formula & space group & system & measured & theory & remark & result \\
\hline
NpCuSbO & P4/nmm & +1.8% shear strain between [110] and [001] & - & DFT (r2SCAN) & - & calculated band-gap energy 0.00 eV \\
Ga₃SmSrO₇ & Cmm2 & - & - & DFT (r2SCAN) & - & K0 108 GPa \\
Sn₂Ca₃Si₄O₁₄ & C2/c & - & - & DFT (r2SCAN) & - & electron effective mass for density of states calculations 2.1 m_e; NC (300 K) 7.4e+19 cm⁻³; splitting between the lowest and second-lowest conduction bands 0.14 eV; hole mass 12 m_e; mh* (DOS) 15 m_e; valence band effective density of states Nv at 300 K 1.4e+21 cm⁻³ \\
Nb₂ZrB₄ & Immm & - & - & DFT (r2SCAN) & - & free-carrier plasma frequency 3.89 eV; r.m.s. Fermi speed 6.66 ×10⁵ m/s; figure of merit ρ0λ 23.2 ×10⁻¹⁶ Ω m²; minimum unscreened plasma frequency 3.69 eV; maximum plasma energy ħω_p 4.12 eV; product of bulk resistivity and mean free path (ρ0λ) along the optimal axis 20.2 ×10⁻¹⁶ Ω m² \\
Ba2TiSnO6 & P4/mmm & +0.75% uniaxial strain along [001] & - & PET-OMat-S (machine-learned potential) & - & mean atomic volume 14.0 Å^3/atom \\
MoHgBa₂O₆ & I4/m & - & - & DFT (PBEsol) & doubtful & directional harmonic mean hole mass ⟨1/mh*⟩⁻¹ 0.709 m_e \\
V₃Ca₂O₈ & P6₃ & - & - & r2SCAN+U shifted to the HSE06 gap & - & refractive index perpendicular to the c axis at 589 nm 2.23; index of refraction along c at a wavelength of 589 nm 2.02 \\
HfMnCuS₄ & Imma & - & - & DFT (r2SCAN) & - & resistivity × MFP, worst axis 907 ×10⁻¹⁶ Ω m² \\
LuCoC & P42/mmc & - & - & r2SCAN with spin–orbit coupling & - & m_orb(Co) for M ∥ c 0.061 μB; cobalt orbital moment m_orb for S ∥ a 0.071 μB \\
Ag₂Te (silver telluride) & P2₁2₁2₁ & electrons & - & r2SCAN with spin–orbit coupling & The undoped crystal's own electrons and holes change the coefficient by 10 μV/K or more up to 10¹⁹ per cm³ at 300 K, up to 10¹⁹ at 600 K and up to 10²⁰ at 900 K, and the second set's often at heavier doping and lower temperature too. Those values, of which some even have their sign reversed, hang on the overlap, and on giving electrons and holes the same relaxation time. r2SCAN can close a real gap. HSE06 gives these bands no gap & thermopower at 300 K for a doping level of 1e+18 cm⁻³ 1 μV K⁻¹; thermopower at 300 K for a doping level of 1e+19 cm⁻³ -6 μV K⁻¹; thermopower at 300 K for a doping level of 1e+20 cm⁻³ -27 μV K⁻¹ \\
GaAgSiSe₄ & I-4 & V_Ag, in the growth environment that most promotes this defect & - & r2SCAN+rVV10 with HSE06 band edges & - & E_form at the VBM (q = +1) 1.06 eV; E_form at the VBM (q = 0) 0.95 eV; E_form at the VBM (q = -1) 1.09 eV \\
Pa₃CeO₈ & R-3m & - & - & DFT (r2SCAN) & - & E_above_hull 15 meV per atom; E_coh per atom 7.72 eV/atom; density ρ 9.68 g/cc; heat of formation with spin-orbit effects included -3.922 eV/atom \\
Pt₂Mg₃Sr & C2/m & - & - & DFT (r2SCAN) & - & mean Sr Bader volume 20.7 Å³; mean Mg Bader volume 7.5 Å³; mean Pt Bader volume 45.0 Å³ \\
In₂Na₂SiS₆ & Cc & - & band gap = 3.27 eV (monoclinic) & revPBE+D3 & - & calculated band-gap energy 2.41 eV \\
IrAlMnO₆ & P-31c & at a temperature of 300 K & - & r2SCAN+U & metallic, and in good metals electrons carry most of the heat; the lattice part leaves out scattering by electrons, so may be too high & lattice thermal conductivity κL 9.7 W/m-K; κL (isotopically pure) 9.7 W/m-K; lattice thermal conductivity κL for 100 nm grains 6.7 W/m-K; lattice thermal diffusivity αL 3.1 mm²/s; isochoric heat capacity per unit volume 3.10 MJ/(m³ K); mode-heat-capacity-weighted average anharmonic linewidth as a percentage of frequency 1.2 \\
Sc3PdN & Pm-3m & - & - & DFT (r2SCAN) & - & mean Sc Bader volume 11.5 Å³; mean Pd Bader volume 35.4 Å³; mean N Bader volume 13.9 Å³ \\
Sn₃Rh₄YLa₂ & P-4m2 & - & - & DFT (r2SCAN) & - & N_5d(EF) of La in states/(eV·La atom) 0.76; N_4f(EF) of La in states/(eV·La atom) 0.085; N_4d(EF) of Y in states/(eV·Y atom) 0.62; N_4d(EF) of Rh in states/(eV·Rh atom) 0.45; N_5s(EF) of Sn in states/(eV·Sn atom) 0.033; N_5p(EF) of Sn in states/(eV·Sn atom) 0.43 \\
BeKH₃ & P6₃/mmc & temperature: 300 & - & Boltzmann equation in r2SCAN & - & average lattice thermal conductivity at 300 K from the Boltzmann transport equation with r2SCAN 9.79 W/m-K; κ_lat along the lowest-conductivity axis (T = 300 K, r²SCAN) 6.60 W/m-K; κL,max/κL,min (r2SCAN, 300 K) 2.4; average frequency-normalised phonon broadening at 300 K at the r2SCAN level 6.0 %; relative coherence contribution to the lattice thermal conductivity at 300 K (BTE, r2SCAN) 3.00 % \\
ZnRb₂F₆ & Fm-3m & - & - & r2SCAN with spin–orbit coupling & - & m_orb(Zn) for M ∥ c 0.023 μB; zinc orbital moment m_orb for S ∥ a 0.023 μB \\
tetragonal thallium fluoride & P4/nmm & - & - & hybrid DFT (HSE06) & or more & smallest HSE06-calculated vertical energy distance from the hole band to the next band near the VB edge 3.00 eV \\
BiZnPt₆ & P4/mmm & - & - & DFT (r2SCAN) & - & n(Bi 6p) per atom summed over filled states 2.9; bismuth 6p band centre (filled states only, Fermi level at zero) -5.52 eV \\
A-type lanthanum oxide & - & uniaxial strain ε = +1.5% along [11-20] & - & DFT (r2SCAN) & - & strain energy per atom 1.001 meV per atom; uniaxial stress (tension positive) 1.299 GPa \\
SnIn₃O₆ & R-3 & - & - & DFT (r2SCAN) & - & r2SCAN plasma frequency 3.54 eV; 300 K resistivity of 8-nm-wide square nanowires calculated with the r²SCAN functional 56.6 μΩ cm; electron-phonon resistivity at 77 K in the Ziman approximation 0.86 μΩ cm; Drude relaxation time at 300 K (r2SCAN) 23.1 fs; r2SCAN relative temperature coefficient of the electron-phonon resistivity, d(ln ρ)/dT, at 300 K 0.478 % per K; resistivity ratio of the least conductive to the most conductive direction at the r2SCAN level 1.02 \\
W₂Zn₂SrBa₃O₁₂ & R3m & N_O, 9b lattice site, (x, y, z) = (0.17, 0.83, 0.08), growth limit where this defect forms most easily & - & r2SCAN with HSE06 band edges & - & E_form at the VBM (q = +3) -1.83 eV; E_form at the VBM (q = 0) 2.67 eV; E_form at the VBM (q = -1) 4.29 eV \\
NiCo16FeS16 & P4/mmm & - & - & DFT (r2SCAN) & - & n(S 3p) per atom summed over filled states 4.4; sulfur 3p band centre (filled states only, Fermi level at zero) -5.61 eV \\
AgPdZr₄ & Cmmm & - & - & DFT (r2SCAN) & - & Fermi-level density of states 0.40 per eV per atom \\
W3Cr13 & Amm2 & - & - & DFT (r2SCAN) & - & net magnetic moment μ 0.01 Bohr magnetons per atom \\
La4CoBi & C2/c & - & - & DFT (r2SCAN) & - & N_5d(EF) of La in states/(eV·La atom) 0.73; N_4f(EF) of La in states/(eV·La atom) 0.084; N_3d(EF) of Co in states/(eV·Co atom) 0.31; N_6s(EF) of Bi in states/(eV·Bi atom) 0.023; N_6p(EF) of Bi in states/(eV·Bi atom) 0.13 \\
OsLa₆NaI₁₂ & R-3 & at a temperature of 300 K & - & r2SCAN+rVV10 & - & lattice thermal conductivity (κl) along [100] 0.56 W/m-K; lattice thermal conductivity along the b axis 0.56 W/m-K; lattice thermal conductivity κl in the c direction 0.51 W/m-K \\
verbeekite (palladium diselenide) & - & - & - & HSE06 with spin–orbit coupling & - & undoped thermopower S at 600 K with relaxation time inversely proportional to the DOS -550 μV K⁻¹; undoped thermopower S at 900 K with relaxation time inversely proportional to the DOS -382 μV K⁻¹ \\
Mn₅P₄ & I4/m & - & - & DFT (r2SCAN) & - & distance between the nearest manganese and phosphorus atoms 2.34 Å \\
LaAu3Zn & Pnma & - & - & DFT (r2SCAN) & - & resistivity × MFP, worst axis 20.8 ×10⁻¹⁶ Ω m² \\